Calculated properties

1. K2NdSmS4 in P2/m: r2SCAN+rVV10 electron band mass 0.58 m0
2. C6Cl4S4 in P21/c: PBEsol+D3(BJ) electron band mass 1.45 m0
3. In2Ga2Al3As7 in R3m: AK13 electron band mass 0.12 m0
4. Mg4MnSTe4 in I-4: PBEsol (remark: doubtful) electron band mass 1.80 m0
5. LiScRhAs in F-43m: LDA+SOC electron band mass 0.44 m0
6. Cd3STe2 in Imm2: LDA electron band mass 0.05 m0
7. CsCuZnSe2 in Cmme: r2SCAN+rVV10 electron band mass 0.45 m0
8. AcLaTl2S4 in P2/m: HSE12s (remark: doubtful) electron band mass 1.33 m0